We ran rev-vdW-DF2 on W2NiAl3 [No. 166] and found that its unit-cell volume (hexagonal axes, 18 atoms) is 246.6 Å³ and its volume per atom is 13.70 Å³.
We ran DFT (PBEsol) on YRhAuIn [No. 47] and found that its unit-cell volume is 76.51 Å³ and its number of formula units Z is 1.